First-principles data

Calculations on Y3CBi (#194) with r2SCAN+SOC yield a volume of the unit cell (Z = 2) of 244.7 Å³.
Calculations on La3CSb (Pm-3m) with r2SCAN+rVV10 yield a volume of the unit cell (5 atoms) of 137.8 Å³.
Calculations on Cu3Co4Ni5 (Pmm2) with r2SCAN meta-GGA yield a volume of the unit cell (12 atoms) of 131.3 Å³.
Calculations on ordered Ba0.75Sr0.25 (#139) with rMS-RPBEl yield a volume of the unit cell (8 atoms) of 541.0 Å³.
With TM, we obtain for antiperovskite La3InN (#221) a volume of the unit cell of 132.7 Å³, a number of atoms in the cell of 5 and a volume per atom of 26.55 Å³.
Calculations on terbium(III) phosphate (#141) with RPBE yield a volume of the unit cell (24 atoms) of 307.9 Å³ and a volume per atom of 12.83 Å³.
With PET-OMat-S (machine-learned potential), we obtain for Ti2TaCu6Pt3 (#25) a volume of the unit cell of 169.7 Å³ and a number of atoms in the cell of 12.
With r2SCAN meta-GGA, we obtain for AlZrN2 (#166) a volume of the unit cell (hexagonal axes) of 123.0 Å³, a number of atoms in the cell of 12 and a volume per atom of 10.25 Å³.
Calculations on SnSb (I-4m2) with GGA-PBE yield a volume of the unit cell of 116.6 Å³ and a number of atoms in the cell of 4.
Calculations on CsScS2 (R3m) with r2SCAN meta-GGA yield a volume of the unit cell (hexagonal axes) of 312.0 Å³ and a number of formula units Z of 3.
Calculations on TaTiNbW4Cr (#8) with r2SCAN meta-GGA yield a volume of the unit cell (16 atoms) of 253.6 Å³ and a volume per atom of 15.85 Å³.
Calculations on BaCaBiF (#129) with r2SCAN meta-GGA yield a volume of the unit cell of 244.9 Å³ and a number of atoms in the cell of 8.
With MACE-MPA-0 (machine-learned potential), we obtain for Nb2Ir6AlSi3 (#107) a volume of the unit cell (Z = 2) of 337.9 Å³.
With r2SCAN meta-GGA, we obtain for In2GaAsSb2 (I-4m2) a volume of the unit cell (12 atoms) of 369.8 Å³.
With r2SCAN+D4, we obtain for BiHgO2Cl (#15) a volume of the unit cell of 391.6 Å³ and a number of formula units Z of 4.
Calculations on Li2CuAs (#63) with PET-MAD-S 1.6 (machine-learned potential) yield a volume of the unit cell (16 atoms) of 251.5 Å³.